DFT results

| Compound | Space group | Theory | Remark | Result |
|---|---|---|---|---|
| RbLiSnCl₆ | P312 | hybrid DFT (HSE06) | - | cell volume V 276.3 Å³; number of atoms in the cell 9 |
| CsI₂ | C2/m | r²SCAN+D3(BJ)-ATM+SOC | - | volume of the conventional unit cell (Z = 4) 676.3 Å³; volume per atom 56.36 Å³ |
| Ti₂AlSi₂Ge | C2 | DFT (PBEsol) | - | conventional cell volume 177.9 Å³; number of formula units Z 2 |
| tin(IV) sulfide | I-42d | r²SCAN+rVV10 | doubtful: it relaxed to a cell whose proportions differ from the given one's by over 8% | unit cell volume 324.2 Å³; number of atoms in the cell 12 |